Compound; Symmetry; Functional; ω_p [eV]; rms band velocity at the Fermi level [×10⁵ m/s]; Bulk resistivity × electron mean free path [×10⁻¹⁶ Ω m²]; Minimum plasma frequency [eV]; Maximum plasma energy ħω_p [eV]; ρ × λ (best axis) [×10⁻¹⁶ Ω m²]
monoclinic Sc5Cu2Ga5; C2/m; DFT-r2SCAN; 3.10; 4.02; 21.3; 2.80; 3.43; 18.6
tetragonal TiTaSb; I4/mmm; DFT-r2SCAN; 2.68; 3.17; 23.9; 1.57; 3.09; 18.7